Simulation summary

Crystal & Space group & System & observed & Theory & Remark & Result \\
\hline
tetragonal CuMgRh$_2$ & P4/mmm, no. 123 & - & - & DFT (r2SCAN) & - & local magnetic moment on Rh 0.38 μB; local magnetic moment on Cu 0.18 μB \\
PtAg15 & P-6m2 & - & - & DFT (r2SCAN) & - & ω$_p$ 6.94 eV; rms band velocity at the Fermi level 11.0 ×10⁵ m/s; λ × ρ$_0$ 11.9 ×10⁻¹⁶ Ω m²; lowest plasma frequency ω$_p$ 6.46 eV; largest principal plasma frequency 7.81 eV; product of resistivity and electron mean free path along the most favourable axis 10.1 ×10⁻¹⁶ Ω m² \\
triclinic Cu$_8$Mo$_{12}$O$_{48}$Zn$_7$ & P1, no. 1 & - & - & r2SCAN+U & - & magnetization M 0.0 μ_B/atom \\
TaFe2Rh & P4/mmm & - & - & r2SCAN + SOC & - & anisotropy constant K 3.78 MJ/m³; anisotropy energy E$_{ani}$ 0.64 meV per magnetic atom; magnetocrystalline anisotropy field μ₀H_A 12 T; hardness parameter κ 2.66; theoretical (BH)_max 134 kJ/m³; spin part of the magnetisation 0.82 T \\
tetragonal BaCuSb & I4$_1$md, no. 109 & - & - & r2SCAN+rVV10 & - & V$_{zz}$(Ba) -5.71 ×10²¹ V/m²; asymmetry parameter of the electric field gradient at Ba 0.57; magnitude of e²qQ/h at the Ba site 32.6 MHz; frequency of the uppermost Ba NQR line 17.1 MHz; V$_{zz}$(Cu) 9.34 ×10²¹ V/m²; asymmetry parameter of the electric field gradient at Cu 0.05 \\
tetragonal NbSeTa & P4/nmm, no. 129 & - & - & hybrid DFT (HSE06) & - & calculated band gap E$_g$ 0.0 eV \\
K3Cu2RhF9 & C2/m & - & - & r2SCAN+U & - & E$_f$ -2.3 eV/atom \\
tetragonal CoCrTi$_2$ & P4/mmm, no. 123 & - & - & MACE-MPA-0 (machine-learned potential) & - & second-order elastic constant C$_{44}$ 49.65 GPa; isotropic Poisson ratio (VRH) 0.347; isotropic aggregate V$_P$ 6.183 km/s; v$_t$ (polycrystal) 2.994 km/s; Debye temperature from elastic constants 422.0 K \\
AlZr3 & P-6m2 & - & - & hybrid DFT (HSE06) & - & D(E) averaged from about 0.2 eV below to about 0.2 eV above E$_F$ 0.716 states/eV per atom; average Fermi velocity 3.866 10⁵ m/s \\
monoclinic SbScSe$_3$ & P2$_1$/m, no. 11 & 600 K & - & r2SCAN+rVV10 & - & phonon thermal conductivity 2.0 W m⁻¹ K⁻¹; κ$_{lat}$ without phonon-isotope scattering 2.0 W m⁻¹ K⁻¹; lattice thermal conductivity at a grain size of 100 nm 1.4 W m⁻¹ K⁻¹; phonon thermal diffusivity 1.3 mm²/s; volumetric specific heat at constant volume 1.56 MJ/(m³ K); mode-heat-capacity-weighted average anharmonic linewidth as a percentage of frequency 3.4 \\
rhombohedral I$_4$MgV & R$\bar{3}$m, no. 166 & +1.2% axial strain in the [11$\bar{2}$0] direction & - & HSE06+D3(BJ) & - & lowest q = 0 optical phonon frequency ν$_{opt}$ (minus sign if imaginary) 21.45 cm^-1 \\
tetragonal FSi$_3$Sr$_5$ & I4/mcm, no. 140 & - & - & DFT (r2SCAN) & - & E$_f$ -1.1 eV/atom \\
orthorhombic C$_2$MoU(1 0 0) & Pnma, no. 62 & 11.2 Å thick film & - & DFT-PBEsol & - & work function Φ 3.8 eV \\
tetragonal AlBaMg & I4/mmm, no. 139 & - & - & DFT (r2SCAN) & - & lowest q = 0 optical phonon frequency ν$_{opt}$ (minus sign if imaginary) 69.36 cm^-1 \\
monoclinic Ag$_3$AlSr$_2$ & Cm, no. 8 & - & - & DFT (r2SCAN) & - & second-order elastic constant C$_{44}$ 17.6 GPa; second-order elastic constant C$_{55}$ 16.4 GPa; second-order elastic constant C$_{66}$ 19.1 GPa; second-order elastic constant C$_{15}$ 2.7 GPa; second-order elastic constant C$_{25}$ 6.1 GPa; second-order elastic constant C$_{35}$ 0.1 GPa \\
monoclinic Ga$_2$O$_3$(100) with an AlInAs$_2$(100) [zincblende (110)] overlayer, fit 2 & - & - & - & r2SCAN+rVV10 & - & work of separation 0.650 J/m2; minimum distance across the interface d$_{min}$ 1.82 angstrom; interface dipole (ID) 0.556 eV \\
orthorhombic Al$_2$C$_9$OSi$_8$ & Pmc2$_1$, no. 26 & - & - & hybrid DFT (HSE06) & - & calculated band gap E$_g$ 3.2 eV \\
orthorhombic Ba$_2$BiInS$_5$ & Cmc2$_1$, no. 36 & $\mathrm{Bi_{In}}$, at the chemical potential limit most favorable to the defect & - & r2SCAN+rVV10 with HSE06 band edges & further charges may be stable & energy of formation for net charge +2 with the electron chemical potential at the VBM 0.37 eV; energy of formation for net charge +1 with the electron chemical potential at the VBM -0.17 eV; energy of formation for net charge 0 with the electron chemical potential at the VBM 0.14 eV \\
monoclinic NaOZn & C2/m, no. 12 & - & - & r2SCAN shifted to the HSE06 gap & - & calculated E$_{onset}$ − E$_g$ 0.00 eV; photon energy at which the direct absorption coefficient reaches 10 μm⁻¹ 3.21 eV; direct absorption coefficient at 589 nm 5.1 per μm; ideal solar conversion efficiency of a 0.5 micron thick PV cell without phonon-assisted absorption 30.3 % \\
orthorhombic Mo$_2$Ni$_9$Ti & Fmmm, no. 69 & - & - & DFT (LDA) & doubtful: it includes the strain energy of another functional's geometry & E$_f$ -0.2 eV/atom \\
BaFeSi4O10 & P4/nmm & - & BaFeSi4O10 (gillespite, P4/ncc): density 3.4 g/cm³ (X-ray density) & r2SCAN+U & - & energy above the convex hull 10 meV/atom; mass density 3.36 g/cc \\
monoclinic C$_8$H$_7$Co$_2$O$_6$P & Cc, no. 9 & - & - & r2SCAN+rVV10 & - & E$_f$ -0.7 eV/atom \\
cubic Al$_6$Am$_4$O$_{12}$Te & I$\bar{4}$3m, no. 217 & - & - & DFT (r2SCAN) & - & oxygen 2p occupation number per atom 5.1; oxygen 2p band centre (filled states only, valence band top at zero) -6.26 eV; tellurium 5s occupation number per atom 1.6; tellurium 5s band centre (filled states only, valence band top at zero) -11.69 eV; tellurium 5p occupation number per atom 4.5; tellurium 5p band centre (filled states only, valence band top at zero) -3.30 eV \\
Na/Ge(110) & - & - & - & r2SCAN with HSE06 band edges & - & n-type barrier height 0.686 eV; p-type barrier height -0.0334 eV \\